r²SCAN run on IrSbP [P21/c, monoclinic], +3% biaxial strain in the (001) plane finished: maximum first-shell bond length around phosphorus = 2.612 Å, strain along the (001) plane normal = -1.367 %